ZnSe(110) on top of BaO(100), fit 2 / r²SCAN+rVV10 / work of separation: 0.619 J m⁻² / shortest distance across the interface: 1.91 Å / dipole-induced potential shift at the interface: 2.78 eV
In8Sc (space group I4/mmm, #139) / DFT (r2SCAN) / V/N: 24.8 Å^3/atom
C4H4CdN4O6 (space group P21/c, #14), (100) face, outermost layer half a plane of O, subsurface N, O, O, O, H, H, half a plane of O and H / r²SCAN+rVV10 / surface formation energy: 0.19 J m⁻²
FeNi(001) on top of Ba2ZnN2(001) / r²SCAN+rVV10 / shortest distance across the interface: 3.08 Å / dipole-induced potential shift at the interface: 2.79 eV
AlMgY3S7 (space group P63, #173), 300 K / DFT (r2SCAN) / 50% thermal conductivity accumulation frequency at 100 nm grain size: 52 1/cm / 90% thermal conductivity accumulation frequency at 100 nm grain size: 191 1/cm
Ir2Rh (space group Immm, #71) / DFT (r2SCAN) / V/N: 14.0 Å^3/atom
In4ZnAg (space group I422, #97) / r²SCAN, for the best-conducting or the mean polarisation / energy of the lowest-lying plasmon mode for the most conducting or the mean polarization: 10.95 eV
MnRb3F7 (space group P4/mbm, #127) / r²SCAN+U / manganese electric field gradient (Vzz): 0.44 ×10²¹ V/m² / EFG asymmetry parameter η at the Mn site: 0.77 / absolute value of the nuclear quadrupole coupling constant of manganese: 3.48 MHz / highest Mn NQR frequency: 0.955 MHz